r²SCAN+D3(BJ)-ATM predicts that CsRb<sub>5</sub>OTe<sub>2</sub> (#8) has a unit cell volume of 672.8 Å³, a number of atoms in the cell of 18 and a volume per atom of 37.38 Å³. HSE06 hybrid DFT gives Ag12Al5Ga (P-62m) a unit cell volume of 301.9 Å³ and a number of atoms in the cell of 18. SCAN0 predicts that strontium aluminum tantalate (#87) has a unit cell volume of 231.5 Å³ and a number of atoms in the cell of 20. MACE-MPA-0 (machine-learned potential) gives MgAuP (P63/mmc) a unit cell volume (Z = 2) of 110.4 Å³. r2SCAN meta-GGA predicts that Sc<sub>2</sub>Fe<sub>17</sub> (#166) has a unit cell volume (hexagonal axes) of 753.5 Å³ and a number of atoms in the cell of 57. r²SCAN-L gives Zr3Mg (Pmmm) a unit cell volume (Z = 1) of 90.72 Å³. MACE-MPA-0 (machine-learned potential) predicts that Mg<sub>2</sub>Cd<sub>3</sub>O<sub>5</sub> (#44) has a unit cell volume of 298.5 Å³ and a number of formula units Z of 2. HSE06 hybrid DFT gives La<sub>3</sub>Pt<sub>2</sub>NiIn<sub>3</sub> (#189) a unit cell volume (9 atoms) of 210.8 Å³. DFT (PBE) gives sodium ozonide (#140) a unit cell volume (32 atoms) of 409.1 Å³. vdW-DF2 predicts that InB<sub>3</sub>N<sub>4</sub> (#215) has a unit cell volume of 69.61 Å³, a number of atoms in the cell of 8 and a volume per atom of 8.701 Å³. DFT (PBEsol) predicts that GeSi<sub>4</sub>C (#44) has a unit cell volume of 203.1 Å³, a number of formula units Z of 2 and a volume per atom of 16.93 Å³. r2SCAN meta-GGA predicts that Mg<sub>2</sub>Pd<sub>3</sub>Sn<sub>3</sub> (#193) has a unit cell volume (Z = 2) of 314.1 Å³ and a volume per atom of 19.63 Å³. r2SCAN meta-GGA predicts that TlAuSe<sub>2</sub> (#63) has a unit cell volume of 528.3 Å³ and a number of atoms in the cell of 16. MACE-MPA-0+D3(BJ) (machine-learned potential) predicts that InAlO<sub>3</sub> (#155) has a unit cell volume (hexagonal axes) of 319.5 Å³ and a number of formula units Z of 6. r²SCAN+rVV10 gives Ba<sub>2</sub>Hg (#139) a unit cell volume (Z = 2) of 265.5 Å³. rev-vdW-DF2 predicts that YBiO<sub>3</sub> (#161) has a unit cell volume (hexagonal axes) of 469.2 Å³, a number of atoms in the cell of 30 and a volume per atom of 15.64 Å³.